Calculated properties

Formula	Symmetry	System	measured	Functional	Remark	Result
CsBeBr₃	Cmc2₁, orthorhombic	-	-	MS1	-	volume 36.6 Å³ per atom
CrMnCoGa	Imm2, orthorhombic	-	-	DFT-r2SCAN	-	magnetic moment 0.00 μB per atom
NaTlRuCl6	C2	-	-	r2SCAN+rVV10	-	mean Bader basin volume (Na) 9.5 Å³; mean Bader basin volume (Tl) 29.6 Å³; mean Bader basin volume (Ru) 12.6 Å³; mean Bader basin volume (Cl) 29.9 Å³
ordered NaGaTe₁.₅S₀.₅	C2, monoclinic	-	-	r2SCAN+rVV10 shifted to the HSE06 gap	-	refractive index at 589 nm (at 4° from a) 2.61; refractive index at 589 nm (along b) 2.71; refractive index at 589 nm (nearly perpendicular to the ab plane) 2.77
Ni₃In₂Se₂ shandite	-	(11-20)-plane biaxial strain: -2.25%, cell clamped out of plane	-	DFT-r2SCAN	-	lowest optical phonon at the zone centre (negative if imaginary) 85.45 cm⁻¹
La₃TaO₇	P-1, triclinic	holes	-	r2SCAN + SOC	The holes are so heavy that they may hop rather than move in bands, which the calculation assumes	highest power factor over relaxation time (300 K) 11 ×10¹⁰ W/(m K² s); highest power factor over relaxation time (600 K) 13 ×10¹⁰ W/(m K² s); highest power factor over relaxation time (900 K) 13 ×10¹⁰ W/(m K² s)
TiO2	Cm	-	TiO2 (phase not stated): formation enthalpy -944.7 kJ/mol (298 K)	DFT-r2SCAN	-	formation energy -3.22 eV per atom
La2NiCu3	Pmm2	-	-	DFT-r2SCAN	-	resistivity times mean free path along worst axis 15.2 ×10⁻¹⁶ Ω m²
Na3SrEu2Sb2As	Amm2	-	-	DFT-HSE06	-	calculated band gap 1.15 eV
Ag₂Nb₃TeS₆	Amm2, orthorhombic	-	-	DFT-r2SCAN	-	field gradient Vzz (Ag) -9.21 ×10²¹ V/m²; field gradient's asymmetry (Ag) 0.74; field gradient Vzz (Te) 85.2 ×10²¹ V/m²; field gradient's asymmetry (Te) 0.10
Ga₃NAs₂	Imm2, orthorhombic	-	-	DFT-PBEsol	-	calculated band gap 0.00 eV
Sn₂O₃	R-3, rhombohedral	-	-	r2SCAN+rVV10	-	mean on site force constant (Sn) 303 N/m; mean on site force constant (O) 199 N/m